DFT results

crystal & space group & case & theory & remark & result & expt. \\
\hline
monoclinic La5ScSe6 (lanthanum scandium selenide) & C2/m, no. 12 & - & r2SCAN+rVV10 & - & unscreened plasma energy of the conduction electrons 4.55 eV; minimum unscreened plasma energy over polarizations 4.42 eV; lowest plasmon energy 11.45 eV; quasi-static Q_LSPR (−ε1/ε2) at 633 nm 0.61; solar energy absorption of an opaque layer 44 %; daylight transmission at 10 nm thickness 73 % & - \\
trigonal BiInIrO6 (bismuth indium iridium oxide) & P-31c, no. 163 & - & r²SCAN & - & mean phonon frequency ⟨ω⟩ for Bi atoms 81 cm⁻¹; mean phonon frequency ⟨ω⟩ for In atoms 163 cm⁻¹; mean phonon frequency ⟨ω⟩ for Ir atoms 193 cm⁻¹; mean phonon frequency ⟨ω⟩ for O atoms 408 cm⁻¹ & - \\
Sc3Si2 & P4/mbm & - & r²SCAN & - & imaginary part of the interband dielectric function at 3 eV 12; imaginary part of the interband dielectric function at 5 eV 9.8 & - \\
Hg2SSe & Pmm2 & - & PBEsol & - & mean atomic volume 27 A^3/atom & - \\
tetragonal Ru-Rh-Al compound Ru4RhAl5 & P4/m, no. 83 & - & WC & doubtful: it includes the strain energy of another functional's geometry & formation energy from the elements -0.7 eV per atom & - \\
orthorhombic Ca2Sn & - & sodium incorporated on the calcium sublattice, site 4c at 0.16 0.25 0.57, in the growth that favours it most & r2SCAN with HSE06 band edges & - & formation energy in the 0 charge state with the Fermi level at the valence band maximum 0.13 eV; formation energy in the -1 charge state with the Fermi level at the valence band maximum 0.14 eV & - \\
monoclinic Ca-In-Ga compound Ca2In2Ga & C2/m, no. 12 & - & r²SCAN & - & elastic tensor component C44 37.4 GPa; elastic tensor component C55 31.1 GPa; elastic tensor component C66 24.0 GPa; elastic tensor component C15 -1.2 GPa; elastic tensor component C25 6.6 GPa; elastic tensor component C35 -2.4 GPa & - \\
thiospinel NiCo2S4 & - & - & r²SCAN & - & ħΩ_p 2.7 eV; r.m.s. band velocity at the Fermi level 0.30 ×10⁶ m/s; electron–phonon coupling-weighted log-average phonon energy ħω_log 25 meV; root-mean-square phonon energy ħω_2 weighted by electron–phonon coupling 31 meV; product λ⟨ω²⟩ of electron-phonon coupling strength and mean-square phonon energy 320 meV²; median phonon energy weighted by α²F(ω)/ω 29 meV & - \\
CdP4 & P21/c & interstitial H & r2SCAN with HSE06 band edges & - & (-1/+1) thermodynamic transition level above the valence band edge 0.54 eV; (-1/+1) thermodynamic transition level below the conduction band edge 0.49 eV & - \\
tetragonal CuAlAs2 (copper aluminum arsenide) & P-42_1m, no. 113 & - & r2SCANh & - & magnetic moment 0.0 μB per atom & - \\
rhombohedral SnSe2 (tin selenide) & R-3m, no. 166 & - & HSE06 & - & calculated direct gap Eg^dir 1.25 eV; calculated SOC-corrected band gap 0.96 eV & SnSe2 (CdI2 type, P-3m1): band gap = 1.03 eV (single crystal, 77 K, indirect, forbidden transitions, phonon energy ignored, optical absorption edge); SnSe2 (phase not stated): smallest direct gap = 1.97 eV (single crystal, 77 K, allowed direct transitions, n-type, optical absorption) \\
orthorhombic Fe1 O4 Sb1 & Cmmm, no. 65 & start: r²SCAN & G0W0@r2SCAN & - & Eg (G0W0/r2SCAN) 3.03 eV; minimum spin-conserving direct band gap (r2SCAN+G0W0) 3.03 eV; splitting between majority- and minority-spin conduction band minima in r²SCAN-based G0W0 0.00 eV; VBM spin splitting from G0W0 with an r2SCAN starting point 0.00 eV & - \\
orthorhombic Cs3Ba2Nb2O8 (cesium barium niobium oxide) & Cmcm, no. 63 & (010) facet & r2SCAN+rVV10 & - & surface energy γ 0.1 J m⁻² & - \\
C18H10Cl2O2S2 & P-1 & - & PET-MAD-S 1.6+D3(BJ) (machine-learned potential) & - & lowest zone-center optical phonon frequency (negative if imaginary) 51.45 cm⁻¹ & - \\
karrooite (MgTi2O5) & Cmcm, no. 63 & at 600 K & r²SCAN & - & cubic anharmonic force as a percentage of the harmonic force at classical thermal displacements 19; percent of heat-carrying phonon scattering due to four-phonon processes 14; percentage of κ_lat carried by phonon coherences 21 & - \\
Ba3In4Sn7 & C2/m & - & r²SCAN & - & density of states at the Fermi level with spin-orbit coupling 0.37 per eV per atom & - \\